Simulation summary

formula, symmetry, case, theory, remark, result
Sr3Pt4Ge2, C2/m, "La substituting for Sr (12-fold site), 1 in 9", WC, -, density of states within about 0.4 eV of the Fermi energy 0.437 states/eV per atom
Pb7SiC4, P3m1, -, SCAN+rVV10, -, density of states within about 0.4 eV of the Fermi energy 0.296 states/eV per atom
B2Ir2LaN, Fmmm, -, r²SCAN, -, density of states within about 0.4 eV of the Fermi energy 0.174 states/eV per atom
Nb2PtS8Ti, P3m1, "neutral platinum antisite on the sulfur site (PtS) (site 2 of 8), 36-atom simulation cell", PBEsol, -, density of states within about 0.4 eV of the Fermi energy 0.396 states/eV per atom
AlGa9Mg2, P4/mmm, -, r2SCAN+D3(BJ), -, density of states within about 0.4 eV of the Fermi energy 0.357 states/eV per atom
InN2Y3, P6_3/mmc, "neutral yttrium antisite on the indium site (YIn), 36-atom simulation cell", LDA, -, density of states within about 0.4 eV of the Fermi energy 0.504 states/eV per atom
V4CrMn3, P4/mmm, "W substituting for Cr, 1 in 4", optB88-vdW, "doubtful: the average over energy may be far from the value at the Fermi level itself, and can even change the other way", density of states within about 0.4 eV of the Fermi energy 0.613 states/eV per atom
Ge7Sn5, P3, -, HSE12s, -, density of states within about 0.4 eV of the Fermi energy 0.044 states/eV per atom
Au2Sn2Te3, Cmce, -, r²SCAN, -, density of states within about 0.4 eV of the Fermi energy 0.194 states/eV per atom
PtSn, Pnma, -, revTPSS, -, density of states within about 0.4 eV of the Fermi energy 0.272 states/eV per atom
TaW3Se5Te3, Pm, "neutral Te vacancy (next to 3 W), 24-atom cell", rVV10, -, density of states within about 0.4 eV of the Fermi energy 0.397 states/eV per atom
AlRu, P2_1/m, in the unit cell of AlCu, LDA, "doubtful: a control may not isolate what it is meant to, or may not be quite as described", density of states within about 0.4 eV of the Fermi energy 0.727 states/eV per atom
GaLa3O, C2/m, "neutral oxygen vacancy (VO), 30-atom simulation cell", PBEsol, -, density of states within about 0.4 eV of the Fermi energy 0.985 states/eV per atom
Pt2Ru3, I4/mmm, "gallium incorporated on the platinum sublattice (GaPt), 1 out of 10", PBEsol, -, density of states within about 0.4 eV of the Fermi energy 1.041 states/eV per atom
Gd3ZrO, P-4m2, -, PBEsol, -, density of states within about 0.4 eV of the Fermi energy 1.065 states/eV per atom; Voigt–Reuss–Hill shear modulus 40.68 GPa; aggregate Young's modulus Y (VRH) 104.1 GPa; C11 116.5 GPa; C12 58.52 GPa; C13 60.68 GPa
Cr2MnMo3V6, Cmmm, -, HISS, -, density of states within about 0.4 eV of the Fermi energy 0.568 states/eV per atom; mixing enthalpy with respect to P4/mmm V2MoCr and P4/mmm V2MoMn -1.960 meV/atom